Simulation summary

Compound, Space group, Functional, Result
GeSi5, "P2/c, No. 13", DFT-LDA, volume of the conventional unit cell 242.7 Å³; number of formula units Z 2
Cu6SnGe, "P-6m2, No. 187", DFT-LDA, conventional cell volume 101.4 Å³; number of formula units Z 1
Cu2ZnGeTe4, "I-4, No. 82", TPSSh, unit cell volume 433.9 Å³; number of atoms in the cell 16
Sr2BiTaO6, P-1, HSE06 hybrid DFT, unit cell volume 592.0 Å³; number of formula units Z 4
Hf5Si3, "I4/mcm, No. 140", r2SCAN meta-GGA, volume of the conventional unit cell (Z = 4) 581.8 Å³
Cu2MgGeTe4, "I-42m, No. 121", r²SCAN+rVV10, unit cell volume 448.3 Å³; number of formula units Z 2
Ca2AsI, R-3m, CHGNet 0.3.0+D3(BJ) (machine-learned potential), unit-cell volume (hexagonal axes) 348.5 Å³; number of formula units Z 3
BaSrO2, "P4/mmm, No. 123", r2SCAN meta-GGA, unit-cell volume 232.3 Å³; number of atoms in the cell 12
Ba2PtGa, R3m, DFT (PBEsol), "volume of the unit cell (hexagonal axes, Z = 3) 438.6 Å³"
antifluorite Na2S, -, DFT (PBEsol), cell volume (12 atoms) 275.4 Å³
Ba2Pd6BiTe, "C2/m, No. 12", r²SCAN+rVV10, unit cell volume 481.2 Å³; number of formula units Z 2
MnNiCu, "I4mm, No. 107", MACE-MPA-0 (machine-learned potential), unit cell volume (Z = 2) 74.34 Å³